Simulation summary

Zn2InGa6 in P4/mmm / r²SCAN / E above hull 117 meV/atom / E_coh 2.37 eV/atom / N(EF) 0.37 per eV per atom / unenhanced Sommerfeld coefficient γ 7.83 mJ/(mol K²) / ρ 6.68 g/cc
Ho₄Ni₁₀Ga₂₁ in #12 / r²SCAN / E above hull 6 meV/atom / N(EF) 0.28 per eV per atom / unenhanced Sommerfeld coefficient γ 23.1 mJ/(mol K²) / ρ 8.59 g/cc
Mg2Pt3Zn in Cmmm / r²SCAN / E above hull 2 meV/atom / E_coh 4.48 eV/atom / N(EF) 0.21 per eV per atom / unenhanced Sommerfeld coefficient γ 2.94 mJ/(mol K²) / ρ 12.92 g/cc / formation energy with SOC -0.786 eV/atom
LaNiRh₂ in #166 / r²SCAN / E above hull 35 meV/atom / E_coh 5.38 eV/atom / N(EF) 0.64 per eV per atom / unenhanced Sommerfeld coefficient γ 6.00 mJ/(mol K²) / ρ 9.82 g/cc
Ca2AgAu4Sn3 in P-4m2 / r²SCAN / E above hull 53 meV/atom / E_coh 3.52 eV/atom / N(EF) 0.37 per eV per atom / unenhanced Sommerfeld coefficient γ 8.8 mJ/(mol K²) / ρ 9.37 g/cc / formation energy with SOC -0.481 eV/atom
K4LiPu3O8 in R-3m / r²SCAN / E above hull 38 meV/atom / E_coh 4.94 eV/atom / N(EF) 0.52 per eV per atom / unenhanced Sommerfeld coefficient γ 19.7 mJ/(mol K²) / ρ 6.49 g/cc / formation energy with SOC -2.620 eV/atom
Tb3Se4 in I-43d / r²SCAN / E above hull 109 meV/atom / N(EF) 0.66 per eV per atom / unenhanced Sommerfeld coefficient γ 10.92 mJ/(mol K²) / ρ 8.02 g/cc
Fe₂Ru₃Ir₇ in #69 / r²SCAN / E above hull 44 meV/atom / E_coh 6.56 eV/atom / N(EF) 0.83 per eV per atom / unenhanced Sommerfeld coefficient γ 23.5 mJ/(mol K²) / ρ 17.72 g/cc / formation energy with SOC -0.060 eV/atom
Rh₇Si in #225 / r²SCAN / E above hull 72 meV/atom / E_coh 5.55 eV/atom / N(EF) 0.82 per eV per atom / unenhanced Sommerfeld coefficient γ 15.52 mJ/(mol K²) / ρ 11.5 g/cc
CeTb₂N₃ in #164 / r²SCAN / E above hull 6 meV/atom / N(EF) 0.32 per eV per atom / unenhanced Sommerfeld coefficient γ 4.56 mJ/(mol K²) / ρ 9.00 g/cc / net moment μ_net not counting the terbium 4f electrons 0.00 μB per formula unit
AgPuTiS₄ in #74 / r²SCAN / E above hull 13 meV/atom / E_coh 4.66 eV/atom / N(EF) 0.42 per eV per atom / unenhanced Sommerfeld coefficient γ 7.00 mJ/(mol K²) / ρ 5.59 g/cc / formation energy with SOC -1.428 eV/atom
Ta₂S₃ in #11 / r²SCAN / E above hull 64 meV/atom / E_coh 6.11 eV/atom / N(EF) 0.45 per eV per atom / unenhanced Sommerfeld coefficient γ 5.30 mJ/(mol K²) / ρ 8.53 g/cc / formation energy with SOC -1.147 eV/atom
Ba3Mg7Ag4 in C2/m / r²SCAN / E above hull 45 meV/atom / E_coh 2.26 eV/atom / N(EF) 0.66 per eV per atom / unenhanced Sommerfeld coefficient γ 21.8 mJ/(mol K²) / ρ 4.38 g/cc
TbPdGa in Pnma / r²SCAN / E above hull 0.0 meV/atom / N(EF) 0.55 per eV per atom / unenhanced Sommerfeld coefficient γ 3.87 mJ/(mol K²) / ρ 9.47 g/cc
Sc₄RhSb in #11 / r²SCAN / E above hull 94 meV/atom / E_coh 4.74 eV/atom / N(EF) 0.73 per eV per atom / unenhanced Sommerfeld coefficient γ 10.26 mJ/(mol K²) / ρ 5.23 g/cc / formation energy with SOC -0.722 eV/atom
LaPdSn₃ in #65 / r²SCAN / E above hull 0.0 meV/atom / E_coh 4.26 eV/atom / N(EF) 0.28 per eV per atom / unenhanced Sommerfeld coefficient γ 3.30 mJ/(mol K²) / ρ 7.69 g/cc / formation energy with SOC -0.698 eV/atom
La₂Rh₃PdSn₄ in #115 / r²SCAN / E above hull 14 meV/atom / E_coh 4.95 eV/atom / N(EF) 0.66 per eV per atom / unenhanced Sommerfeld coefficient γ 15.7 mJ/(mol K²) / ρ 8.77 g/cc / formation energy with SOC -0.813 eV/atom
Rb₂AgCl₂F₂ in #139 / r²SCAN / E above hull 0.0 meV/atom / E_coh 3.18 eV/atom / N(EF) 0.12 per eV per atom / unenhanced Sommerfeld coefficient γ 2.03 mJ/(mol K²) / ρ 3.94 g/cc
AgNiSe2 in R-3m / r²SCAN / E above hull 49 meV/atom / E_coh 3.37 eV/atom / N(EF) 0.29 per eV per atom / unenhanced Sommerfeld coefficient γ 2.76 mJ/(mol K²) / ρ 7.37 g/cc
Ba2Au3Ga4Sb in P-4m2 / r²SCAN / E above hull 67 meV/atom / E_coh 3.43 eV/atom / N(EF) 0.33 per eV per atom / unenhanced Sommerfeld coefficient γ 7.8 mJ/(mol K²) / ρ 8.88 g/cc / formation energy with SOC -0.619 eV/atom
BaAu₂As₂ in #12 / r²SCAN / E above hull 90 meV/atom / E_coh 3.51 eV/atom / N(EF) 0.17 per eV per atom / unenhanced Sommerfeld coefficient γ 1.95 mJ/(mol K²) / ρ 9.67 g/cc / formation energy with SOC -0.583 eV/atom
MnIrPt₆ in #12 / r²SCAN / E above hull 80 meV/atom / E_coh 5.74 eV/atom / N(EF) 1.05 per eV per atom / unenhanced Sommerfeld coefficient γ 19.84 mJ/(mol K²) / ρ 19.62 g/cc / formation energy with SOC -0.182 eV/atom
La₄SnSeS₂ in #10 / r2SCAN+rVV10 / E above hull 34 meV/atom / E_coh 5.66 eV/atom / N(EF) 0.40 per eV per atom / unenhanced Sommerfeld coefficient γ 7.52 mJ/(mol K²) / ρ 5.95 g/cc / formation energy with SOC -2.011 eV/atom
Mg₆Ag₅Bi in #71 / r²SCAN / E above hull 67 meV/atom / E_coh 2.40 eV/atom / N(EF) 0.28 per eV per atom / unenhanced Sommerfeld coefficient γ 7.9 mJ/(mol K²) / ρ 6.38 g/cc / formation energy with SOC -0.154 eV/atom
HfZr₂Rh₃ in #71 / r²SCAN / E above hull 0.0 meV/atom / E_coh 6.59 eV/atom / N(EF) 0.40 per eV per atom / unenhanced Sommerfeld coefficient γ 5.58 mJ/(mol K²) / ρ 10.37 g/cc / formation energy with SOC -0.916 eV/atom
CrPd₃Pt₄ in #139 / r²SCAN / E above hull 7 meV/atom / E_coh 4.99 eV/atom / N(EF) 1.27 per eV per atom / unenhanced Sommerfeld coefficient γ 24.00 mJ/(mol K²) / ρ 16.05 g/cc / formation energy with SOC -0.174 eV/atom
Sc₄GeSbSe₂ in #10 / r²SCAN / E above hull 36 meV/atom / E_coh 4.90 eV/atom / N(EF) 0.27 per eV per atom / unenhanced Sommerfeld coefficient γ 5.04 mJ/(mol K²) / ρ 5.03 g/cc / formation energy with SOC -1.446 eV/atom
MnAu in #123 / r²SCAN / E above hull 0.0 meV/atom / E_coh 3.67 eV/atom / N(EF) 0.34 per eV per atom / unenhanced Sommerfeld coefficient γ 1.62 mJ/(mol K²) / ρ 12.71 g/cc / formation energy with SOC -0.362 eV/atom
YTh2B6C3 in P6/mmm / r²SCAN / E above hull 0.0 meV/atom / E_coh 6.96 eV/atom / N(EF) 0.23 per eV per atom / unenhanced Sommerfeld coefficient γ 6.5 mJ/(mol K²) / ρ 7.60 g/cc / formation energy with SOC -0.624 eV/atom
Co2ZnGa2 in P4/mbm / r²SCAN / E above hull 93 meV/atom / E_coh 3.39 eV/atom / N(EF) 0.25 per eV per atom / unenhanced Sommerfeld coefficient γ 2.90 mJ/(mol K²) / ρ 8.30 g/cc
Fe₂HfSb in #194 / r²SCAN / E above hull 193 meV/atom / E_coh 4.68 eV/atom / N(EF) 0.55 per eV per atom / unenhanced Sommerfeld coefficient γ 5.20 mJ/(mol K²) / ρ 10.48 g/cc / formation energy with SOC -0.118 eV/atom
BaZn₄Sn₁₂ in #204 / r²SCAN / E above hull 135 meV/atom / E_coh 2.78 eV/atom / N(EF) 0.41 per eV per atom / unenhanced Sommerfeld coefficient γ 16.3 mJ/(mol K²) / ρ 6.73 g/cc / formation energy with SOC -0.009 eV/atom